First-principles data

cubic perovskite CsCdBr3 (space group Pm-3m) | DFT (r2SCAN) | volume of the conventional unit cell: 170.5 Å³ | number of atoms in the cell: 5